Computed values

| compound | symmetry | method | reflectivity (450 nm) [%] | reflectivity (550 nm) [%] | reflectivity (633 nm) [%] | reflectivity (650 nm) [%] |
|---|---|---|---|---|---|---|
| La$_{2}$Pt$_{2}$Te | I4/mmm | r²SCAN+rVV10 | 38 | 44 | 47 | 48 |
| Pd2AuAs | Cmcm | DFT-r2SCAN | 46 | 54 | 59 | 59 |
| AsTe$_{3}$ | Cmmm | r²SCAN+rVV10 | 94 | 95 | 95 | 95 |
| Y$_{8}$Sn$_{3}$BiTe$_{4}$ | R-3m | r²SCAN+rVV10 | 35 | 38 | 39 | 39 |
| La2Ni4GaAs3 | P-4m2 | DFT-r2SCAN | 41 | 45 | 42 | 40 |
| Sc3Ni2Al | P4/mmm | DFT-r2SCAN | 42 | 43 | 46 | 47 |
| Ni$_{2}$IrCu$_{2}$Zn$_{2}$ | C2/m | DFT-r2SCAN | 61 | 62 | 66 | 66 |
| ScTaFe$_{4}$ | F-43m | DFT-r2SCAN | 56 | 60 | 62 | 62 |